crystal; symmetry; functional; remark; net moment per formula unit [μB]
TiVO4; #14; vdW-DF-C09; other calculations of this phase find no net moment; 0.97
Lu3(PO4)F6; #21; r²SCAN+rVV10; -; 0.00
CoFe2O4; Imma; r²SCAN+U; -; 3.00
GaTi2S4; #227; r2SCAN meta-GGA; -; 0.00
Zn5NiO6; #12; OFR2; another spin order may be lower; 2.00
V2FePt3; #65; r²SCAN+rVV10; not the ground state; 2.87
Bi3Po2Te2; R-3m; r²SCAN+D4; -; 0.00
KRu2P2; I4/mmm; r2SCAN meta-GGA; -; 0.00
Li2AuGa; F-43m; DFT (PBE); -; 0.00
Li5AmO5; #12; r2SCAN meta-GGA; -; 0.00
BaSe2S; #113; r²SCAN+rVV10; -; 0.00
NBrCl4; #160; r²SCAN+D4; -; 0.00